{"compound": "Cs2NiAs2(010) slab", "space_group": "Cmcm", "method": "r²SCAN+rVV10", "surface electron affinity (semilocal DFT) [eV]": 0.85, "surface semi-local DFT ionization potential (IP) [eV]": 1.39}